[r2SCAN+rVV10, corrected for spin-orbit coupling] Cs2W3O12Te in P6_3: formation energy from the elements = -2.2 eV per atom
[DFT-HSE06] NaYGe2O6 in C2/c: theoretical bandgap = 5.4 eV
[r2SCAN+DMFT at 600 K] LaCoN2 in I-42d, double counting: following, bands: r2scan, kelvin: 600: relative change in resistivity for a tenfold reduction in the assumed scattering rate = 73 %
[DFT-r2SCAN] In2Rh3Ba3 in Pnma: indium electric field gradient (Vzz) = -12.1 ×10²¹ V/m², (Vxx − Vyy)/Vzz at the In site = 0.91, absolute value of the nuclear quadrupole coupling constant of indium = 226 MHz, highest zero-field quadrupole resonance frequency of the In nuclei = 34.9 MHz
[r2SCAN and r2SCAN+rVV10] B1 lead sulphide: static εr = 193 [experimental value: static permittivity = 175 (cubic)]
[DFT-r2SCAN] GaCs3Ge2O7 in C2/c: absolute value of the nuclear quadrupole coupling constant of germanium = 43.6 MHz, highest zero-field quadrupole resonance frequency of the Ge nuclei = 7.12 MHz
[DFT (LDA)] CaMgCo4 in F-43m, +1.5% uniaxial strain along [001]: volume = 13 A^3/atom
[r2SCAN+rVV10] C2H6NaO3PSe in P2_1/c: distance to the convex hull = 128 meV/atom, cohesive energy Ec = 4.12 eV per atom, volumetric mass density = 2.24 g/cm^3
[r2SCAN+rVV10] palladium disulfide (PdS2) in C2/m: bulk modulus K = 48 GPa
[DFT-r2SCAN] Ru2CaSiGe in I4mm: volumetric mass density = 6.539 g/cm^3, mean nearest-neighbour distance = 2.539 Å, length of lattice vector a = 4.220 Å, unit cell dimension c = 9.783 Å, average Ru-site bond length (4 nearest neighbors) = 2.393 Å
[r2SCAN+rVV10 shifted to the HSE06 gap] YCeK2S4 in P2/m: index of refraction at 589 nm for light polarized perpendicular to the ab-plane = 1.99, real part of the refractive index for E ∥ b at 589 nm = 2.09, na(589 nm) = 2.09
[DFT-r2SCAN] Al2Ga9Y3 in Immm: mean Bader basin volume V_Bader of Y = 16.5 Å3, mean Bader basin volume V_Bader of Ga = 20.5 Å3, mean Bader basin volume V_Bader of Al = 14.1 Å3
[DFT-r2SCAN] Zn5Rh5Sr2 in Pmmm: stiffness matrix element C44 = 42.3 GPa, stiffness matrix element C55 = 44.3 GPa, stiffness matrix element C66 = 63.4 GPa
[DFT (LDA)] Mo4Cr5 in I4/mmm, (110) surface, 6.3 Å film (remark: doubtful: it includes the strain energy of another functional's geometry): surface formation energy = 3.3 J m⁻²
[r2SCAN+rVV10] C10H8Br2CdN2 in C2/c: electron effective mass in a direction tilted 7 degrees from the c axis = 1.6 m_e, me* (7° from a*) = 12 m_e, electron effective mass along b = 21 m_e
[MACE-MPA-0 (machine-learned potential)] AlInP2 in P-4m2: volume = 23 A^3/atom
[DFT-r2SCAN] Rh2SrB2N(101) surface in I4/mmm, terminated by half a plane of Sr, with Rh beneath: work function Φ = 2.6 eV
[DFT-r2SCAN] AuIrZr2 in Amm2: volume = 19 A^3/atom
[r2SCAN+rVV10] C12H8Cu3N14O6 in P-1: formation energy from the elements = 0.0 eV per atom
[DFT-r2SCAN] FeY2Si4 in Amm2: DOS(EF) = 0.42 per eV per atom
[DFT-r2SCAN] SnPb2BaTe4 in P2/m: lowest zone-center optical phonon frequency (negative if imaginary) = -56.90 1/cm
[DFT-r2SCAN] Bi2AuNi in P-3m1: stiffness matrix element C11 = 125 GPa, stiffness matrix element C12 = 74.3 GPa, stiffness matrix element C13 = 67.8 GPa, stiffness matrix element C33 = 134 GPa, stiffness matrix element C44 = 28.5 GPa, stiffness matrix element C14 = 9.8 GPa
[r2SCAN+rVV10] SO2F2 in Fmm2: volume = 14 A^3/atom
[DFT-PBEsol] GaFe8NbTa2 in P3m1, point defect V(Ta)^0 (next to 12 Fe, 3 Ga and 1 Nb), 36-atom simulation cell, with respect to the elemental phases (remark: doubtful): defect formation enthalpy ΔHf = 3.6 eV